Simulation summary

| formula | space group | case | theory | work function [eV] | expt. |
|---|---|---|---|---|---|
| (111) Ni1 Sc1 surface | No. 63 | no spin | r²SCAN | 3.56 | - |
| (10-10) hcp hafnium surface | No. 194 | 10.9 Å film | PBEsol | 3.97 | Hf (hcp, P63/mmc): work function 3.9 eV (photoemission) |
| (100) Co6 Ru1 surface | No. 12 | 3.9 Å film | RPBE | 3.86 | - |
| TaAs2 | C2/m | (100) surface, 16.2 Å film | PBE | 4.78 | - |
| Ac2Ru2Al | Cmce | (131) surface | r²SCAN | 2.94 | - |
| α-Ti | P63/mmc | (11-20) surface, 10.3 Å film | r²SCAN | 3.21 | Ti (hcp, P63/mmc): work function 4.33 eV |
| IrO2 | P42/mnm | (001) surface, 8.0 Å film | PBEsol | 5.14 | - |
| (110) cementite-type Pd3P surface | - | - | r²SCAN | 4.99 | - |